Computed values

According to r²SCAN, Mg5Zn2Al in P63/mmc has a volume of the conventional unit cell (16 atoms) of 328.3 Å³.

According to r²SCAN, K2NaMnH6 in Fm-3m has a volume of the conventional unit cell (Z = 4) of 543.6 Å³.

According to HSE, CuZnGaTe3 in Cm has a volume of the conventional unit cell (Z = 2) of 337.7 Å³.

According to GGA-PBE, K3VSe4 in R3c has a volume of the conventional unit cell (hexagonal axes, Z = 6) of 1557 Å³.

According to PET-OMat-S (machine-learned potential), ReAlPb in I4mm has a volume of the conventional unit cell of 108.6 Å³ and a number of atoms in the cell of 6.

According to GGA-PBEsol, Cu5S3 in R-3m has a volume of the conventional unit cell (hexagonal axes) of 383.8 Å³ and a number of atoms in the cell of 24.

According to HSE06+D3, C5H9I4Hg2NO2 in P1 has a volume of the conventional unit cell of 818.4 Å³ and a number of formula units Z of 2.

At the r2SCAN+rVV10 level, Cs2Pt2In in Ibam shows a volume of the conventional unit cell of 699.2 Å³ and a number of formula units Z of 4.

At the SevenNet-0 (machine-learned potential) level, LiAlSnSe4 in Imma shows a volume of the conventional unit cell of 664.2 Å³ and a number of formula units Z of 4.

According to GGA-PBEsol, Zr3Ti2Cu in P4/mmm has a volume of the conventional unit cell of 111.5 Å³ and a number of atoms in the cell of 6.

According to r²SCAN, thallium bismuth telluride in R-3m has a volume of the conventional unit cell (hexagonal axes, Z = 3) of 427.7 Å³.

According to MACE-MPA-0+D3(BJ) (machine-learned potential), ordered Ti0.25Zr0.75O2 in C222 has a volume of the conventional unit cell (24 atoms) of 335.3 Å³.